formula  symmetry  case  method  remark  result  lab value
DyRu2P2  I4/mmm  -  r2SCAN  4f moments left out  net magnetic moment μ 0.00 μB/atom  -
zinc-blende AlP  F-43m  +1.6% biaxial strain in the (110) plane  GFN1-xTB (tight binding)  -  min. optical phonon freq. at Γ (imag. as negative) 346.9 cm^-1  -
BiSb7  R3m  point defect Bi_Sb^0 (site 3 of 3), calculated in a cell of 32 atoms  LAK  -  calculated energy gap between occupied and unoccupied states 0.000 eV  -
HfTiCN  P3m1  fixed HfMoCN cell  PBEsol  -  ρλ figure of merit for basal-plane transport 11.51 10⁻¹⁶ Ω m²; c-axis resistivity scaling figure of merit (ρ_0λ) 8.054 10⁻¹⁶ Ω m²  -
ordered In0.25Sc0.25Al0.5N  R-3m  -  PBEsol on HSE06 bands with spin–orbit coupling  -  spherically averaged electron mobility μ_n (300 K) 212.0 cm2/V·s; μ_n (⊥ c, T = 300 K) 227.6 cm2/V·s; electron mobility μ_e in the c direction at 300 K 180.7 cm2/V·s; direction-averaged hole drift mobility at 300 K 99.24 cm2/V·s; hole mobility perpendicular to the c axis at 300 K 48.31 cm2/V·s; c-axis hole mobility at 300 K 201.1 cm2/V·s  -
LaRe4P12  Im-3  -  r2SCAN  -  max. atomic moment 0.69 μB; μ_0M_s 0.19 T; unsigned degree of spin polarisation at E_F 80 %; energy of the lowest non-ferromagnetic order relative to the ferromagnetic state 48 meV per magnetic atom  -
LiCo2O4  P2/m  -  r²SCAN+U+rVV10  -  ρ 4.92 g/cm3; formation energy ΔE_cp relative to the most competing phases 57 meV/atom  -
Ti2AlN  P6_3/mmc  -  r2SCAN  -  volume 13.1 Å³/atom  -
YCoTe  F-43m  -  HSE06  -  calculated E_gap 1.30 eV  -
Li2MnGeO4  Pc  -  r2SCAN  -  volume 11.2 Å³/atom  -
B5AlN6  P31m  -  PET-OMat-S (machine-learned potential)  -  formation energy from the elements -1.14 eV atom⁻¹  -
AlSb  F-43m  uniaxial strain ∥ [111]: +2.25%, transverse dimensions constant  optB88-vdW  -  effective mass of electrons 0.07 m0  unstrained AlSb (zincblende, F-43m): electron mass 0.39 m_e (X minimum)
NaNCO  R3m  under biaxial strain of +2% in the (0001) plane  PBEsol  -  m_h* (harmonic average over directions) 2.525 m0; Voigt–Reuss–Hill shear modulus 6.11 GPa; Young's modulus (Voigt–Reuss–Hill average) 16.87 GPa; elastic modulus C11 31.10 GPa; elastic modulus C12 10.70 GPa  -
anti-CdCl2-type Y2C  -  -  r²SCAN+rVV10, from the optical spectrum  -  free-carrier plasma energy 2.50 eV  -
PtC2O2Cl2  Cmcm  gap: HSE06, wavelength: 589, thickness: 500  r²SCAN+D4 with independent particles and HSE06's gap, at 589 nm  -  sub-direct-gap refractive index n(589 nm) 1.83; optical birefringence at λ = 589 nm (provided ħω is below the direct bandgap) 0.256  -
Tl2PS3  P-1  no spin  r²SCAN+rVV10  -  ρ 5.70 g/cm3; atomisation energy per atom 3.40 eV atom⁻¹  -